First-principles data

Task: estimate the r²SCAN+rVV10 result for Ge2SbSe3 in P21/m.
Answer: shear elastic modulus 14.2 GPa, Young's modulus E 35.9 GPa, lateral contraction ratio ν 0.26, calculated density 5.38 g cm⁻³, bulk modulus (K) 22.0 GPa and universal elastic anisotropy (AU) 3.2

Q: What does r²SCAN give for PaBN in Cmcm?
A: The shear elastic modulus is 153 GPa and the Young's modulus E is 378 GPa.

Task: estimate the r²SCAN result for Ag3SeO3F3 in R3.
Answer: shear elastic modulus 10.2 GPa, Young's modulus E 29.2 GPa, lateral contraction ratio ν 0.43, calculated density 6.37 g cm⁻³, bulk modulus (K) 53.0 GPa and universal elastic anisotropy (AU) 1.7

Task: estimate the r²SCAN+rVV10 result for Sc4BiTe3 in P6_3/mmc.
Answer: shear elastic modulus 39 GPa and Young's modulus E 99 GPa

Task: estimate the r²SCAN result for HfPt2O6 in Pmn2_1.
Answer: shear elastic modulus 99 GPa and Young's modulus E 260 GPa

Task: estimate the r²SCAN result for Sc6MgIn in P4/mmm.
Answer: shear elastic modulus 36.7 GPa, Young's modulus E 91.1 GPa, lateral contraction ratio ν 0.24, calculated density 3.57 g cm⁻³, bulk modulus (K) 58.2 GPa and universal elastic anisotropy (AU) 0.50

Task: estimate the r²SCAN+rVV10 result for Sn4Na3S8 in C2/m.
Answer: shear elastic modulus 27 GPa and Young's modulus E 67 GPa

Task: estimate the r²SCAN result for AlCo2Si in P4/mmm.
Answer: shear elastic modulus 125 GPa, Young's modulus E 315 GPa, lateral contraction ratio ν 0.26, calculated density 6.64 g cm⁻³, bulk modulus (K) 219 GPa and universal elastic anisotropy (AU) 0.26